Calculations on TlLa(CO₃)₂ (C2/c, no. 15) with DFT-r2SCAN yield a V/N of 15 Å³ per atom.
Calculations on interstitial Ti in orthorhombic calcium titanium oxide (Pnma, no. 62) (optimal growth conditions for forming the defect) with r2SCAN with HSE06 band edges (remark: further charges may be stable; By its imaginary polar vibration the perfect crystal would distort at 0 K, and these numbers are for the undistorted form) yield a formation energy at the VBM for charge state +4 of -11.54 eV and a formation energy at the VBM for charge state +3 of -8.03 eV.
With DFT-r2SCAN, we obtain for SmGaTe2 (R-3m) (remark: 4f levels left out) a calculated band gap of 0.1 eV.
Calculations on SrPdAl (Pnma, no. 62) with DFT-r2SCAN yield an intraband plasma frequency of 3.66 eV, a Fermi velocity vF (rms) of 5.14 ×10⁵ m/s, a ρλ of 20.1 ×10⁻¹⁶ Ω m², a lowest Drude plasma frequency of 2.63 eV, an ωp,max of 4.81 eV and a resistivity–mean free path product along the best axis of 11.8 ×10⁻¹⁶ Ω m².
With DFT-r2SCAN, we obtain for Ba₂CrRuO₆ (P3̄m1, no. 164) a ρ_calc of 6.69 g/cm^3, an energy above the lowest-energy combination of other phases of -24 meV/atom and an atomisation energy per atom of 5.50 eV/atom.
Calculations on ZnGePAs (Cc, no. 9) with DFT-HSE06 yield a V/N of 21 Å³ per atom.
Calculations on a N-on-S substitution in Cu₂MgSiSeS₃ (Cm, no. 8) (2a (0.89, 0, 0.73), allowed μi giving the lowest defect ΔHf) with r2SCAN with HSE06 band edges (remark: further charges may be stable) yield a formation energy at the VBM for charge state 0 of 2.39 eV and a formation energy at the VBM for charge state -1 of 3.16 eV.
Calculations on La₂SeSF₂ (P4mm, no. 99) with DFT-r2SCAN yield an rms thermal displacement of La atoms parallel to c at 298 K of 0.086 Å, an rms vibrational amplitude of lanthanum in a direction perpendicular to c at 298 K of 0.075 Å, an rms thermal displacement of Se atoms parallel to c at 298 K of 0.086 Å, an rms vibrational amplitude of selenium in a direction perpendicular to c at 298 K of 0.080 Å, an rms thermal displacement of S atoms parallel to c at 298 K of 0.092 Å and an rms vibrational amplitude of sulfur in a direction perpendicular to c at 298 K of 0.087 Å.